DFT results

r2SCAN+rVV10 gives CsThSe2Cl (P21/m) an energy above the convex hull of 63 meV/atom, a cohesive energy Ec of 4.86 eV/atom, a ρ of 4.98 g/cm^3 and a ΔHf (incl. SOC) of -2.095 eV/atom.

r2SCAN meta-GGA gives CuF4Tl2 (No. 139) an energy above the convex hull of 13 meV/atom, a cohesive energy Ec of 3.55 eV/atom, a ρ of 7.69 g/cm^3 and a ΔHf (incl. SOC) of -1.842 eV/atom.

r2SCAN+rVV10 predicts that KNbPSe5 (C2/m) has an energy above the convex hull of 18 meV/atom, a cohesive energy Ec of 3.85 eV/atom and a ρ of 4.17 g/cm^3.

r2SCAN+U gives MgCoSiO4 (Pnma) an energy above the convex hull of 13 meV/atom and a ρ of 3.97 g/cm^3.

r2SCAN meta-GGA predicts that O6PoPu2 (No. 164) has an energy above the convex hull of 23 meV/atom, a cohesive energy Ec of 5.58 eV/atom, a ρ of 11.04 g/cm^3 and a ΔHf (incl. SOC) of -2.674 eV/atom.

r2SCAN+U gives Br6CeK3 (No. 14) an energy above the convex hull of 20 meV/atom and a ρ of 3.26 g/cm^3.

r2SCAN meta-GGA predicts that F3ISn2 (No. 63) has an energy above the convex hull of 0.0 meV/atom, a cohesive energy Ec of 3.68 eV/atom, a ρ of 5.06 g/cm^3 and a ΔHf (incl. SOC) of -1.930 eV/atom.

r2SCAN meta-GGA gives HfO6SnSr2 (No. 14) an energy above the convex hull of 0.0 meV/atom, a cohesive energy Ec of 6.10 eV/atom, a ρ of 7.02 g/cm^3 and a ΔHf (incl. SOC) of -3.075 eV/atom.